DFT results

According to r²SCAN+U, Ba$_2$ScMoO$_6$ in P4$_2$/mnm has a Curie temperature of 17 K, a mean field temperature of 30 K, a Curie Weiss temperature of 30 K and a magnon bandwidth of 49 meV.